Calculated properties

Mg2GeSiP4 [I-4], on the lattice of Mg2SnSiP4 by r2SCAN => softest optical mode frequency at q = 0 (negative if unstable) 131.2 cm^-1
Sc2Zn3Ga3 [Pmmm] by r2SCAN => cell volume per atom 16 Å³ per atom
La₆C₂N [#12] by r2SCAN+rVV10 => magnetization M 0.1 μB per atom
Sr₃GeO₅ [#108] by r2SCAN+rVV10 => magnetization M 0.0 μB per atom
CH3N4NaO2 [P21/c] by r2SCAN+rVV10 and r2SCAN => centre of the most intense infrared absorption band 2910 cm^-1, highest infrared intensity among the vibrational modes 2765 km/mol, total IR intensity 8406 km/mol, highest polar longitudinal optical phonon frequency 3692 cm^-1
NaBiFeNbO₆ [#146] by r2SCAN+U => crystal density 6.37 g/cm³, energy above the convex hull of competing phases 36 meV per atom
4H-carborundum, complex of a P atom occupying a C lattice site and a vanadium atom occupying a Si lattice site by r2SCAN => ΔE relative to the closest pair (lowest found, q = +2, d = 3.15 Å) 0.60 eV, ΔE relative to the closest pair (lowest found, q = +2, d = 3.61 Å) 0.64 eV, ΔE relative to the closest pair (lowest found, q = +2, d = 4.4 Å) 0.58 eV
RbC₄N₅ [#14] by r2SCAN => elastic stiffness C11 25.9 GPa, elastic stiffness C12 7.5 GPa, elastic stiffness C13 12.3 GPa, elastic stiffness C22 46.2 GPa, elastic stiffness C23 7.5 GPa, elastic stiffness C33 13.6 GPa
Ba₂AgAl₄Si₃ [#115] by r2SCAN => free-carrier plasma frequency 3.68 eV, r.m.s. Fermi speed 6.03 ×10⁵ m/s, interconnect figure of merit ρλ 25.0 ×10⁻¹⁶ Ω m², plasma frequency along the direction where it is lowest 1.48 eV, ħω_p (max) 4.38 eV, product of resistivity and electron mean free path along the most favourable axis 18.1 ×10⁻¹⁶ Ω m²
K₂S₂O₅ [#11], -2.25% biaxial strain in (001), no Poisson relaxation by PBEsol => calculated minimum direct band gap 3.454 eV
Ti₄AuC₂Sb [#187] by r2SCAN => volume-normalized absorption cross section of a small nanosphere in water (400–700 nm) 17 μm²/μm³, volume-normalized absorption cross section of a small nanosphere in water (700–1350 nm) 5.2 μm²/μm³
RuAl2 [I4/mmm] by HSE06+SOC => intrinsic conductivity normalised by the relaxation time τ at 300 K 0.00074 ×10¹⁸ per Ω m s, intrinsic conductivity normalised by the relaxation time τ at 600 K 0.18 ×10¹⁸ per Ω m s, intrinsic conductivity normalised by the relaxation time τ at 900 K 1.6 ×10¹⁸ per Ω m s
Mg deposited on AlGaAs₂(110) by r2SCAN with HSE06 band edges (remark: this method failed a lab check: a barrier's change between two contacts on one III–V crystal; this method failed a lab check: a barrier's change between two nitrides or other such compounds on Si or Ge) => n-type SBH 0.75 eV, p-type SBH 0.99 eV
La₃Rh [#63] by r2SCAN => EFG tensor eigenvalue V_zz for Rh 8.80 ×10²¹ V/m², asymmetry parameter of the electric field gradient at Rh 0.38
C₁₀H₁₆B₂N₂O₂ [#15] by r2SCAN+SOC => magnitude of the valence-band spin splitting 0.00 meV, spin-splitting coefficient α_VB 0.00 eV Å, energy separation of the spin-split conduction bands 0.00 meV, CB spin-splitting coefficient α 0.00 eV Å
KAg₂TlSe₂ [#164] by GAM (remark: without LO-TO splitting) => highest optical phonon frequency at Γ 117 cm^-1